Calculations on P vacancy in marcasite-type FeP2 [Pnnm] with r²SCAN with HSE06 band edges yield a no. of unpaired electrons for defect charge +3 of 4, a no. of unpaired electrons for defect charge +2 of 3, a no. of unpaired electrons for defect charge +1 of 2, a no. of unpaired electrons for defect charge 0 of 1 and a no. of unpaired electrons for defect charge -1 of 0.00.